First-principles data

Q: What does PBEsol+DMFT give for HfPtVS6 [#149] (at the lattice parameters of HfZrVS6)?
A: The maximum dynamically screened moment of a d shell in the paramagnetic state is 1.153 Bohr magnetons, the largest equal-time local magnetic moment of any d shell is 1.953 Bohr magnetons and the QP mass enhancement is 2.107.

Q: What does PBEsol+DMFT give for ZrPd2Co [P4/mmm]?
A: The maximum dynamically screened moment of a d shell in the paramagnetic state is 0.589 Bohr magnetons, the largest equal-time local magnetic moment of any d shell is 1.476 Bohr magnetons and the QP mass enhancement is 1.770.

Task: estimate the PBEsol+DMFT result for MnV2B4 [#71] (at the lattice parameters of MnFe2B4).
Answer: maximum dynamically screened moment of a d shell in the paramagnetic state 1.028 Bohr magnetons, largest equal-time local magnetic moment of any d shell 2.058 Bohr magnetons and QP mass enhancement 2.443

Q: What does PBEsol+DMFT give for Nb4InB2P [P-6m2]?
A: The maximum dynamically screened moment of a d shell in the paramagnetic state is 0.080 Bohr magnetons, the largest equal-time local magnetic moment of any d shell is 1.701 Bohr magnetons and the QP mass enhancement is 1.084.

Q: What does PBEsol+DMFT give for W2CoPt [Pmmm]?
A: The maximum dynamically screened moment of a d shell in the paramagnetic state is 0.431 Bohr magnetons, the largest equal-time local magnetic moment of any d shell is 1.512 Bohr magnetons and the QP mass enhancement is 1.486.

Task: estimate the PBEsol+DMFT result for La2Ni2SnSiAs2 [#99].
Answer: maximum dynamically screened moment of a d shell in the paramagnetic state 0.075 Bohr magnetons, largest equal-time local magnetic moment of any d shell 0.979 Bohr magnetons and QP mass enhancement 1.168

Task: estimate the PBEsol+DMFT result for Co3NiGa2 [#164].
Answer: maximum dynamically screened moment of a d shell in the paramagnetic state 0.416 Bohr magnetons, largest equal-time local magnetic moment of any d shell 1.454 Bohr magnetons and QP mass enhancement 1.862

Task: estimate the PBEsol+DMFT result for FeB-type TiSi [Pnma] (-1% biaxial strain in the (001) plane).
Answer: maximum dynamically screened moment of a d shell in the paramagnetic state 0.039 Bohr magnetons, largest equal-time local magnetic moment of any d shell 1.638 Bohr magnetons and QP mass enhancement 1.135

Task: estimate the PBEsol+DMFT result for Y2CoPdC [P4/mmm].
Answer: maximum dynamically screened moment of a d shell in the paramagnetic state 0.205 Bohr magnetons, largest equal-time local magnetic moment of any d shell 1.482 Bohr magnetons and QP mass enhancement 1.216

Q: What does PBEsol+DMFT give for Hf substituting for Ti (6-fold site) in Ti5CuSb2 [I4/mcm] (10% Hf)?
A: The maximum dynamically screened moment of a d shell in the paramagnetic state is 0.311 Bohr magnetons and the largest equal-time local magnetic moment of any d shell is 1.704 Bohr magnetons.

Q: What does PBEsol+DMFT give for hexagonal NbB2?
A: The maximum dynamically screened moment of a d shell in the paramagnetic state is 0.095 Bohr magnetons, the largest equal-time local magnetic moment of any d shell is 1.677 Bohr magnetons and the QP mass enhancement is 1.063.

Task: estimate the PBEsol+DMFT result for Ca2NbO3 [#12].
Answer: maximum dynamically screened moment of a d shell in the paramagnetic state 1.459 Bohr magnetons and largest equal-time local magnetic moment of any d shell 2.057 Bohr magnetons